Simulation summary

## Tb2Ir2CuBe in #12
PBEsol with Hubbard-I f levels results
calculated Eg in the Hubbard-I limit (zero or 4f-level-limited): 0.0 eV

## La3EuO4Se2 in #156
PBEsol with Hubbard-I f levels results
calculated Eg in the Hubbard-I limit (zero or 4f-level-limited): 2.1 eV

## EuSe2 in #70
PBEsol with Hubbard-I f levels results
calculated Eg in the Hubbard-I limit (zero or 4f-level-limited): 0.0 eV